At the r²SCAN + spin-orbit coupling level, mobile electrons in PdCsCl₃ (Ibam) shows a maximum power factor divided by relaxation time at 300 K of 9.9 ×10¹⁰ W/(m K² s).